First-principles data

DyAsTe (Pnma, No. 62) was studied in vdW-DF-cx, where its formation energy from the elements equals -1.25 eV per atom.
Within r2SCAN meta-GGA, Zn3Ga4 (R-3, No. 148) is found to have an electric field gradient Vzz at Zn of 2.65 ×10²¹ V/m², a (Vxx − Vyy)/Vzz at the Zn site of 0.62, a modulus of the zinc nuclear quadrupole coupling e²Qq/h of 7.82 MHz and a highest nuclear quadrupole resonance frequency of zinc of 2.20 MHz.
Electron transport in Ag2GaAlO4 (I-4, No. 82) was studied in HSE06 with spin–orbit coupling, where its thermopower S with 1e+18 carriers/cm³ at 300 K equals -352 uV/K, its thermopower S with 1e+19 carriers/cm³ at 300 K equals -168 uV/K and its thermopower S with 1e+20 carriers/cm³ at 300 K equals -47 uV/K.
Within r2SCAN meta-GGA, PbAlRuO6 (P-31c, No. 163) is found to have a calculated Eg of 0.69 eV.
Within r2SCAN meta-GGA, La8AgIn2 (Immm) is found to have an Im ε_inter at ħω = 0.5 eV of 91, an Im ε_inter at ħω = 0.75 eV of 59, an Im ε_inter at ħω = 1 eV of 45, an Im ε_inter at ħω = 1.25 eV of 36, an Im ε_inter at ħω = 1.5 eV of 31 and an Im ε_inter at ħω = 2 eV of 22.
The (100) surface of Au2InGa (P21/m) (ending in Ga over In) was studied in r2SCAN meta-GGA, where its γ_surf equals 0.72 J m-2.
CmCr2B6 (Immm) was studied in r2SCAN meta-GGA, where its Im ε_inter at ħω = 3 eV equals 14 and its Im ε_inter at ħω = 5 eV equals 9.9.
tetragonal Sn(100) grown on monoclinic CoGe(001), coincidence cell 3 was studied in r2SCAN+rVV10, where its minimum atom–atom distance between film and substrate equals 2.40 Å and its contact potential equals 0.0748 eV.
Within r2SCAN meta-GGA, Mg substituting for Ge in alpha-GeTe (R3m) (1 in 16) is found to have a substitutional energy of -1.65 eV.
Within r2SCAN with spin–orbit coupling, BaAg2GeTe3S (P1, No. 1) (remark: The undoped crystal's own electrons and holes change the coefficient by 10 μV/K or more up to 10¹⁹ per cm³ at 600 K and up to 10¹⁹ at 900 K, and the second set's often at heavier doping and lower temperature too. Those values, of which some even have their sign reversed, hang on the gap, and on giving electrons and holes the same relaxation time. r2SCAN usually makes a gap too narrow. HSE06 gives these bands a gap of 0.65 eV) is found to have a relaxation-time-normalized electrical conductivity of the undoped crystal along its most conductive axis at 300 K of 0.010 ×10¹⁸ per Ω m s, a relaxation-time-normalized electrical conductivity of the undoped crystal along its most conductive axis at 600 K of 0.32 ×10¹⁸ per Ω m s, a relaxation-time-normalized electrical conductivity of the undoped crystal along its most conductive axis at 900 K of 1.3 ×10¹⁸ per Ω m s, an undoped σ/τ along the second-best conducting axis at 300 K of 0.0070 ×10¹⁸ per Ω m s, an undoped σ/τ along the second-best conducting axis at 600 K of 0.23 ×10¹⁸ per Ω m s and an undoped σ/τ along the second-best conducting axis at 900 K of 0.93 ×10¹⁸ per Ω m s.
YScPd6 (P4/mmm, No. 123) was studied in r2SCAN meta-GGA, where its absorption cross section per unit volume of a small sphere in water from 400 to 700 nm equals 8.3 μm²/μm³ and its absorption cross section per unit volume of a small sphere in water from 700 to 1350 nm equals 5.6 μm²/μm³.
CdHg2Zn2Se5 (R3m, No. 160) was studied in DFT (PBEsol), where its bulk elastic modulus equals 55 GPa.